Formula, Space group, System, Method, Result
LuSeO3F, "P-1, #2", -, DFT (r2SCAN), longest distance from O to its first shell of neighbours 1.733 Å
C5H16N2O10P2, "P-1, #2", at 0.5 GPa, rVV10, longest distance from O to its first shell of neighbours 1.706 Å; change in volume -1.763 %